Compound	Symmetry	Case	Theory	Isomer shift δ at the Gd site referred to a source embedded in SmPd₃ [mm/s]	Gd Mössbauer quadrupole coupling constant e²qQ [mm/s]	Principal EFG component V_zz at the Gd site [×10²¹ V/m²]	Asymmetry parameter η of the Gd EFG tensor
AgGdBaSe₂S	Cmcm, no. 63	gadolinium-155 Mössbauer spectra	r²SCAN+rVV10	0.56	2.03	4.62	0.42